Simulation summary

PdFrF5 [Imma] was studied in DFT-r2SCAN, where its electron DOS effective mass equals 5.1 m_e, its effective density of states at the conduction band edge at room temperature equals 2.9e+20 per cm³, its splitting between the lowest and second-lowest conduction bands equals 1.93 eV, its effective mass of holes equals 8.3 m_e, its valence band DOS mass equals 10 m_e and its Nv at room temperature equals 8.2e+20 per cm³. FeMgAs2O7 [P21/c] was studied in r2SCAN+U, where its electron DOS effective mass equals 0.43 m_e, its effective density of states at the conduction band edge at room temperature equals 7.1e+18 per cm³, its energy of the next same-spin conduction band above the lowest conduction band equals 1.23 eV, its valence band DOS mass equals 22 m_e, its Nv at room temperature equals 2.6e+21 per cm³ and its splitting between the top valence band and the next same-spin band equals 0.00 eV. Pd2FrF5 [Imma] was studied in DFT-r2SCAN, where its electron DOS effective mass equals 11 m_e, its effective density of states at the conduction band edge at room temperature equals 9.6e+20 per cm³, its energy of the next same-spin conduction band above the lowest conduction band equals 0.02 eV, its effective mass of holes equals 1.5 m_e, its valence band DOS mass equals 4.2 m_e and its Nv at room temperature equals 2.1e+20 per cm³. Within DFT-r2SCAN, Cd3B2O6 [P-1] is found to have an electron DOS effective mass of 0.39 m_e, an effective density of states at the conduction band edge at room temperature of 6.2e+18 per cm³, a splitting between the lowest and second-lowest conduction bands of 3.08 eV, an effective mass of holes of 3.3 m_e, a valence band DOS mass of 5.2 m_e and a Nv at room temperature of 3e+20 per cm³. Within DFT-r2SCAN, Hf2N2Te [Immm] is found to have an electron DOS effective mass of 1.4 m_e, an effective density of states at the conduction band edge at room temperature of 4.3e+19 per cm³, a splitting between the lowest and second-lowest conduction bands of 1.40 eV, an effective mass of holes of 0.71 m_e, a valence band DOS mass of 2.1 m_e and a Nv at room temperature of 7.8e+19 per cm³. GaF3 [Pm-3m] was studied in DFT-r2SCAN, where its electron DOS effective mass equals 0.42 m_e, its effective density of states at the conduction band edge at room temperature equals 6.9e+18 per cm³, its effective mass of holes equals 3.3 m_e, its valence band DOS mass equals 15 m_e, its Nv at room temperature equals 1.5e+21 per cm³ and its energy spacing of the two uppermost valence bands equals 0.00 eV. Within r2SCAN+U+rVV10, RbTlNiCl6 [P312] is found to have an electron DOS effective mass of 0.87 m_e, an effective density of states at the conduction band edge at room temperature of 2e+19 per cm³, an energy of the next same-spin conduction band above the lowest conduction band of 0.87 eV, an energy offset to the CBM of the other spin channel of 0.04 eV, an effective mass of holes of 7.8 m_e and a valence band DOS mass of 7.9 m_e. Within r2SCAN+rVV10, Np3Li4Se8 [R-3m] is found to have an electron DOS effective mass of 17 m_e, an effective density of states at the conduction band edge at room temperature of 1.8e+21 per cm³, an energy of the next same-spin conduction band above the lowest conduction band of 0.00 eV, an effective mass of holes of 1.7 m_e, a valence band DOS mass of 2.1 m_e and a Nv at room temperature of 7.8e+19 per cm³. VYSbO6 [Cc] was studied in r2SCAN+U, where its electron DOS effective mass equals 4.3 m_e, its effective density of states at the conduction band edge at room temperature equals 2.3e+20 per cm³, its energy of the next same-spin conduction band above the lowest conduction band equals 0.00 eV, its energy offset to the CBM of the other spin channel equals 0.66 eV, its effective mass of holes equals 15 m_e and its valence band DOS mass equals 9.1 m_e. Within r2SCAN+rVV10, C19H24N4O2 [P1] is found to have an electron DOS effective mass of 3.9 m_e, an effective density of states at the conduction band edge at room temperature of 2e+20 per cm³, a splitting between the lowest and second-lowest conduction bands of 0.17 eV, an effective mass of holes of 5.7 m_e, a valence band DOS mass of 7.1 m_e and a Nv at room temperature of 4.8e+20 per cm³. Within r2SCAN+rVV10, AlI2Cl [Cm] is found to have an electron DOS effective mass of 2.1 m_e, an effective density of states at the conduction band edge at room temperature of 7.7e+19 per cm³, a splitting between the lowest and second-lowest conduction bands of 1.19 eV, an effective mass of holes of 1.0 m_e, a valence band DOS mass of 2.4 m_e and a Nv at room temperature of 9.4e+19 per cm³. HfF4·3H2O [P21/c] was studied in r2SCAN+rVV10, where its electron DOS effective mass equals 4.5 m_e, its effective density of states at the conduction band edge at room temperature equals 2.4e+20 per cm³, its splitting between the lowest and second-lowest conduction bands equals 0.00 eV, its effective mass of holes equals 23 m_e, its valence band DOS mass equals 17 m_e and its Nv at room temperature equals 1.8e+21 per cm³.